First-principles data

HgZn<sub>3</sub>S<sub>4</sub> in Pmn2<sub>1</sub>, no. 31 was studied in r2SCAN+rVV10, where its net magnetic moment equals 0.00 μB/formula unit. Within HSE06 hybrid DFT, Ca<sub>2</sub>Cr<sub>2</sub>O<sub>5</sub> in P4/mmm, no. 123 (remark: not the ground state) is found to have a net magnetic moment of 6.00 μB/formula unit. In5O5(OH)Cl4 in P21/m was studied in r2SCAN+rVV10, where its net magnetic moment equals 0.00 μB/formula unit. BaSrTe2 in R-3m was studied in r2SCAN+rVV10, where its net magnetic moment equals 0.00 μB/formula unit. Within r2SCAN meta-GGA, NaGaNpO<sub>5</sub> in C2/c, no. 15 is found to have a net magnetic moment of 0.00 μB/formula unit. Within r2SCAN meta-GGA, TiFeNiGa in F-43m is found to have a net magnetic moment of 0.00 μB/formula unit. Within r2SCAN+rVV10, Ce<sub>2</sub>NiSiI<sub>2</sub> in P3m1, no. 156 is found to have a net magnetic moment of 2.00 μB/formula unit. Zn<sub>3</sub>InSi in I4mm, no. 107 was studied in r2SCAN meta-GGA, where its net magnetic moment equals 0.00 μB/formula unit. Ti<sub>3</sub>VC<sub>3</sub>N in Pmmm, no. 47 was studied in r2SCAN meta-GGA, where its net magnetic moment equals 0.00 μB/formula unit. Cs2HgPdCl6 in I4/mmm was studied in r2SCAN+rVV10, where its net magnetic moment equals 0.00 μB/formula unit. Within GGA-PBE, PrN (praseodymium nitride) in P6<sub>3</sub>/mmc, no. 194 (remark: 4f moments left out) is found to have a net magnetic moment of 0.00 μB/formula unit. BaVF<sub>6</sub> in R-3m, no. 166 was studied in WC (remark: another spin order may be lower), where its net magnetic moment equals 1.00 μB/formula unit. Within r2SCAN meta-GGA, Fe<sub>3</sub>Co in P2<sub>1</sub>/m, no. 11 is found to have a net magnetic moment of 9.85 μB/formula unit. Within r2SCAN meta-GGA, Li<sub>4</sub>RuO<sub>4</sub> in I4/m, no. 87 (remark: another spin order may be lower) is found to have a net magnetic moment of 2.89 μB/formula unit. Within r2SCAN+U, CoZrRuO<sub>6</sub> in P312, no. 149 is found to have a net magnetic moment of 0.00 μB/formula unit. Fe<sub>3</sub>PtPd<sub>2</sub> in Cmmm, no. 65 was studied in DFT-LDA, where its net magnetic moment equals 9.50 μB/formula unit. Within r2SCAN meta-GGA, Ho3Sc2S7 in Cm (remark: 4f moments left out) is found to have a net magnetic moment of 0.00 μB/formula unit. Within r2SCAN meta-GGA, Nb<sub>4</sub>MnS<sub>8</sub> in P6<sub>3</sub>/mmc, no. 194 (remark: not the ground state) is found to have a net magnetic moment of 3.50 μB/formula unit. Lu4Sc2CoO12 in P1 was studied in r2SCAN meta-GGA (remark: another spin order may be lower), where its net magnetic moment equals 3.00 μB/formula unit. Within r2SCAN meta-GGA, LaGdO<sub>3</sub> (lanthanum gadolinium oxide) in Pnma, no. 62 is found to have a net magnetic moment of 0.00 μB/formula unit. wolframite nickel tungstate was studied in r2SCAN+U+rVV10, where its net magnetic moment equals 0.00 μB/formula unit. Within GGA-PBEsol, TiCo<sub>4</sub>Cu in F-43m, no. 216 is found to have a net magnetic moment of 3.90 μB/formula unit. Within r2SCAN meta-GGA, AuGaSiO<sub>5</sub> in Cm, no. 8 is found to have a net magnetic moment of 0.00 μB/formula unit. Cs<sub>2</sub>TiGe<sub>3</sub>O<sub>9</sub> in P6<sub>3</sub>/m, no. 176 was studied in r2SCAN meta-GGA, where its net magnetic moment equals 0.00 μB/formula unit. GeTeSe in Pbcn, no. 60 was studied in r2SCAN+rVV10, where its net magnetic moment equals 0.00 μB/formula unit. K3SnBS5 in P-1 was studied in r2SCAN+rVV10, where its net magnetic moment equals 0.00 μB/formula unit. La2Ni3Ga in P63/mmc was studied in r2SCAN meta-GGA, where its net magnetic moment equals 0.30 μB/formula unit. Sr<sub>3</sub>Zn<sub>3</sub>Al in C2/m, no. 12 was studied in r2SCAN meta-GGA (remark: the magnetic order is undecided), where its net magnetic moment equals 0.29 μB/formula unit. Within r2SCAN meta-GGA, Rh<sub>4</sub>NiMn<sub>5</sub> in P3m1, no. 156 (remark: another spin order may be lower) is found to have a net magnetic moment of 20.86 μB/formula unit. Cd2Zn3O5 in P4/mmm was studied in r2SCAN meta-GGA, where its net magnetic moment equals 0.00 μB/formula unit. Li3FeSiO5 in C2 was studied in PBE+U, where its net magnetic moment equals 0.00 μB/formula unit. TiRhAl<sub>5</sub> in P4/mmm, no. 123 was studied in r2SCAN meta-GGA, where its net magnetic moment equals 0.00 μB/formula unit.